DFT-r2SCAN run on Mg₄Zn₂Ga₅ [P2/m, monoclinic] finished: C11 = 90.8 GPa, C12 = 49.0 GPa, C13 = 47.3 GPa, C22 = 71.6 GPa, C23 = 44.3 GPa, C33 = 98.9 GPa
r2SCAN+rVV10 run on K₂MgSiSe₄ [I4̄2m, tetragonal] finished: ΔE(VB1–VB2) = 0.16 eV
r2SCAN+rVV10 run on C₁₈H₁₆Cl₂N₂O₁₀ [P1̄, triclinic] finished: energy above the ground-state hull = 385 meV/atom, atomisation energy per atom = 4.84 eV atom⁻¹, crystal density = 1.72 g/cc
r2SCAN+rVV10 run on PbAc₂S₄ [I4̄2d, tetragonal] finished: Bader volume averaged over Pb sites = 23.5 Å^3, Bader volume averaged over Ac sites = 23.6 Å^3, Bader volume averaged over S sites = 27.7 Å^3
r2SCAN+rVV10 run on Ce₆SbS₁₂ [R3̄, rhombohedral], 121Sb Mössbauer parameters finished: isomer shift at Sb nuclei (InSb standard) = -2.81 mm/s, Sb quadrupole interaction eQV_zz = -0.32 mm/s, electric field gradient (EFG) V_zz at antimony nuclei = 0.72 ×10²¹ V/m², η_Q(Sb) = 0.06
DFT-r2SCAN run on Ti₆CO₃N₂ [C2/m, monoclinic] finished: DOS at the Fermi level = 0.42 per eV per atom
DFT-PBEsol run on Ta₂Nb₄InSn [Pmmm, orthorhombic] finished: crystal density = 11.02 g/cc, energy relative to the most stable decomposition products = 59 meV/atom, D(E_F) = 1.28 per eV per atom
r2SCAN+rVV10 run on Cs₂NbCl₅F [I4mm, tetragonal] finished: in-plane electron effective mass m*_ab = 5.9 m0, conduction-band effective mass along c = 3.1 m0
DFT-r2SCAN run on WP₂ (tungsten diphosphide) [C2/m, monoclinic] finished: ρ(300 K) = 49.0 uOhm cm
DFT-HSE06 run on KPO₂NH [R3̄, rhombohedral] finished: ε_inf = 2.41, refractive index n = 1.55, birefringence = 0.018, below-gap reflectance = 0.047, electronic part of the polarisability (α_el) = 5.97 Å³ per formula unit
r2SCAN+rVV10 run on Pb₂HfS₄ [Pbam, orthorhombic] finished: conduction-band effective mass along c = 0.42 m0, electron mass parallel to the a-axis = 1.3 m0, electron effective mass along b = 1.4 m0
DFT-r2SCAN run on Sr2Pt3AgSi4 [P-4m2] (remark: metallic, and in good metals electrons carry most of the heat) finished: bulk-to-shear modulus ratio = 2.36, compressional wave velocity = 4.61 km s⁻¹, shear wave velocity = 2.40 km s⁻¹, average acoustic velocity = 2.68 km s⁻¹, characteristic Debye temperature Θ = 301 K, κ_L,min = 0.74 W/m·K
DFT-r2SCAN run on MgZrRh [Pnma, orthorhombic], Cu_Rh center, 1 in 8 finished: a-axis lattice constant = 5.653 Å, lattice parameter b = 4.718 Å, c = 8.187 Å, ⟨d⟩ from the doped site to its 8 NNs = 2.826 Å, ΔV_atom/V_atom = 0.178 %
DFT-r2SCAN run on orthorhombic copper cadmium germanium selenide, at 300 K finished: cubic-to-harmonic force ratio in percent at classical thermal displacements = 23, 4ph percentage of the scattering rate of heat-carrying modes = 16, coherences' conductivity κ_C as a percentage of total lattice thermal conductivity = 3
DFT-HSE06 run on perovskite strontium tantalum oxynitride finished: mean atomic volume = 12.9 A^3/atom
DFT-r2SCAN run on Ag₃AsO₄ (trisilver arsenate) [C2/c, monoclinic] finished: specific heat c_v at 298 K = 0.352 J/g·K